We ran r2SCAN+rVV10 shifted to the HSE06 gap on K$_{2}$MgP$_{2}$Yb in P-4m2 and found that its calculated excess of the optical onset over the energy gap is 0.11 eV, its photon energy hν at the 10 per micron onset of direct absorption is 1.94 eV, its direct absorption coefficient at 589 nm is 13 per μm and its ideal solar conversion efficiency of a 0.5 micron thick PV cell without phonon-assisted absorption is 28.0 %.
We ran r2SCAN+U on Ba$_{2}$F$_{11}$V$_{2}$ in P3$_{2}$ and found that its μ_0M_s is 0.13 T.
We ran HSE06 on P$_{8}$Si$_{7}$ in P2$_{1}$/m and found that its calculated energy band gap is 1.8 eV.
We ran r2SCAN+rVV10 shifted to the HSE06 gap on C5H10N3O4P in P-1 and found that its photon energy hν at the 1 per micron onset of direct absorption is 4.32 eV, its calculated excess of the optical onset over the energy gap is 0.08 eV, its photon energy hν at the 10 per micron onset of direct absorption is 4.33 eV, its direct absorption coefficient at 589 nm is 0.00 per μm and its ideal solar conversion efficiency of a 0.5 micron thick PV cell without phonon-assisted absorption is 0.0 %.
When Rh$_{3}$Zn$_{2}$Zr$_{2}$ in C2/m is calculated with r2SCAN, the average Zr Bader charge is 1.68 e, the average Rh Bader charge is -1.13 e and the average Zn Bader charge is 0.01 e.
We ran vdW-DF3-opt2 on chalcopyrite CuAlSe2 in I-42d and found that its calculated energy band gap is 0.9 eV. Experiment gives it a band gap of 2.7 eV (chalcopyrite, direct).
When a 2D slab of Br$_{4}$CrLi in P2/m (layer count 2) is calculated with HSE06, the E$_{vac}$ − E$_{VBM}$ is 7.3 eV.
We ran r2SCAN on Mg$_{2}$NiY in Cmcm and found that its real part ε$_{1}$ of the complex permittivity for 633 nm light is -5.4 and its imaginary relative permittivity (2nk) at 633 nm is 22.
When SSeTa in P3m1 is calculated with r2SCAN+rVV10, the average Ta Bader charge is 1.84 e, the average Se Bader charge is -0.82 e and the average S Bader charge is -1.01 e.
We ran r2SCAN+rVV10 on C$_{9}$H$_{8}$ClNO$_{3}$ in P-1 and found that its EFG tensor eigenvalue V$_{zz}$ for N is -9.86 ×10²¹ V/m², its nitrogen electric field gradient (EFG) asymmetry parameter is 0.95, its magnitude of C$_{Q}$(N) is 4.87 MHz, its position of the highest-frequency peak in the nitrogen NQR spectrum is 4.82 MHz, its EFG tensor eigenvalue V$_{zz}$ for Cl is 34.4 ×10²¹ V/m² and its chlorine electric field gradient (EFG) asymmetry parameter is 0.21.
We ran r2SCAN on AsCeOSe$_{2}$ in P2$_{1}$/m and found that its 5d orbital population per Ce atom (occupied states) is 1.3, its centre of gravity of the occupied Ce 5d states with respect to the Fermi energy is -4.52 eV, its 4f orbital population per Ce atom (occupied states) is 1.1, its centre of gravity of the occupied Ce 4f states with respect to the Fermi energy is -0.76 eV, its 4s orbital population per As atom (occupied states) is 1.8 and its centre of gravity of the occupied As 4s states with respect to the Fermi energy is -11.23 eV.
When In$_{2}$La$_{5}$ in C2/c is calculated with r2SCAN, the formation enthalpy is -0.4 eV atom⁻¹.
We ran r2SCAN+U on Ge$_{2}$MnO$_{6}$ in C2/c and found that its m$_{e}$* (DOS) is 5.0 m0, its CB effective density of states at room temperature is 2.8e+20 cm⁻³, its E(next same-spin CB) − E(lowest CB) is 0.01 eV, its effective mass of holes is 6.1 m0, its hole density-of-states effective mass is 6.7 m0 and its effective density of states at the valence band edge at room temperature is 4.3e+20 cm⁻³.
We ran r2SCAN on BaO$_{3}$Sn$_{2}$ in Cmcm and found that its C11 is 82.4 GPa, its C12 is 19.3 GPa, its C13 is 44.3 GPa, its C22 is 80.7 GPa, its C23 is 16.9 GPa and its C33 is 87.0 GPa.
When Au$_{3}$Bi$_{4}$PdSr$_{2}$ in P-4m2 is calculated with r2SCAN+rVV10, the absorptive part ε$_{2}$ of the interband dielectric function averaged from 800 to 2500 nm is 30.
When Bi$_{2}$Ga$_{2}$Sc$_{5}$ in Cmce is calculated with r2SCAN, the EFG tensor eigenvalue V$_{zz}$ for Ga is 5.05 ×10²¹ V/m², the gallium electric field gradient (EFG) asymmetry parameter is 0.13, the magnitude of C$_{Q}$(Ga) is 20.9 MHz, the position of the highest-frequency peak in the gallium NQR spectrum is 10.5 MHz, the EFG tensor eigenvalue V$_{zz}$ for Bi is 5.25 ×10²¹ V/m² and the bismuth electric field gradient (EFG) asymmetry parameter is 0.71.